Calculated properties

rhombohedral CaLi4As2 (R-3m) / PBEsol / n_avg (long-wavelength limit, mean over directions) 2.952